Calculated properties

monoclinic RuAgO<sub>4</sub>F (#12) by r2SCAN → E above hull 90 meV per atom, cohesive energy E<sub>c</sub> 3.82 eV per atom, density ρ 4.11 g/cm3